Formula  Space group  Case  Theory  Remark  Result
orthorhombic CHN  Imm2  -  RPA@r²SCAN  -  formation energy from the elements 0.29 eV per atom
Sr2Mg6Sn3  P-62m  -  r²SCAN  -  electric field gradient Vzz at Sr -0.95 ×10²¹ V/m²; EFG asymmetry (Sr) 0.00; magnitude of e²qQ/h at the Sr site 7.02 MHz; highest Sr NQR frequency 1.17 MHz; electric field gradient Vzz at Sn -5.99 ×10²¹ V/m²; EFG asymmetry (Sn) 0.80
beta-Si3N4  -  substitutional P impurity at the Si site neighboring a vacant Si site  PBE0  the host may rearrange around P_Si–v_Si(0); the host may rearrange around P_Si–v_Si(-1); P_Si–v_Si can rearrange into a lower defect  (0/−) defect level above the top of the valence band 1.64 eV
Y3Ni4Ga4  Immm  -  r²SCAN  -  interband contribution to ε2 at 3 eV 9.3; interband contribution to ε2 at 5 eV 5.9